crystal; symmetry; theory; result
Zn6Cu4PtPd; I4/mmm, no. 139; r2SCAN; "unit cell volume 311.8 Å³; number of atoms in the cell 24"
NiPdGe2; Pmn21, no. 31; PBEsol; "volume of the unit cell (Z = 2) 116.5 Å³; volume per atom 14.56 Å³"
Zn3Hg2Se3Te2; R3m, no. 160; Stillinger-Weber (force field); volume of the conventional unit cell (hexagonal axes, 30 atoms) 804.8 Å³
Cr3FeLi4O8; C2/m, no. 12; r2SCAN+U; "unit cell volume 282.6 Å³; number of atoms in the cell 32; volume per atom 8.830 Å³"
LaNaCs2Br2Cl4; I4/mmm, no. 139; SevenNet-l3i5+D3(BJ) (machine-learned potential); cell volume (Z = 2) 696.6 Å³
BiNb5; Cmmm, no. 65; r2SCAN; unit-cell volume (Z = 2) 228.2 Å³
CdZnSe2; P-4m2, no. 115; PBE; unit cell volume (4 atoms) 105.7 Å³
CdGa2O4; P-42m; r2SCAN+D4; "cell volume 97.34 Å³; number of atoms in the cell 7"
Ga2InN3; Cc, no. 9; r2SCAN; "unit-cell volume (24 atoms) 304.6 Å³; volume per atom 12.69 Å³"
Ca5Ag4; C2/m; r2SCAN; "cell volume 516.8 Å³; number of formula units Z 2"
Lu2MgS4; I-42d, no. 122; MACE-MPA-0+D3(BJ) (machine-learned potential); cell volume (Z = 4) 522.5 Å³
HfIr5Al4; P4/mmm; HISS; volume of the unit cell (10 atoms) 139.1 Å³
LiBe6H13; P21/c; r2SCAN; volume of the unit cell (80 atoms) 640.8 Å³
Ba2Pd3P; Pmm2; r2SCAN; unit cell volume (Z = 1) 151.8 Å³
NiMgC2; P4/nmm, no. 129; PET-OMat-S (machine-learned potential); "unit cell volume 83.65 Å³; number of formula units Z 2"
CSi9; Cm, no. 8; SevenNet-0 (machine-learned potential); cell volume (Z = 2) 359.3 Å³
Ga4Ir2Sc; R-3m, no. 166; r2SCAN+SOC; unit cell volume (hexagonal axes, 21 atoms) 336.5 Å³
tungsten oxytrichloride; Immm, no. 71; r2SCAN; conventional cell volume (20 atoms) 477.8 Å³
zirconium nitride; R3m, no. 160; CHGNet 0.3.0 (machine-learned potential); cell volume (hexagonal axes, Z = 6) 149.7 Å³
ScAu3; P63/mmc; MACE-MPA-0 (machine-learned potential); "cell volume 147.3 Å³; number of atoms in the cell 8"
Ta4Ge2C3; P-3m1, no. 164; r2SCAN; "unit-cell volume 118.9 Å³; number of formula units Z 1"
InAuPdZr; F-43m, no. 216; r2SCAN; "unit-cell volume (Z = 4) 297.3 Å³; volume per atom 18.58 Å³"
Ba3Ta2Se9; P21/c; r2SCAN-L; unit cell volume (Z = 4) 1635 Å³
WReS2Se2; P-6m2, no. 187; PBE+D3(BJ); conventional cell volume (Z = 1) 108.6 Å³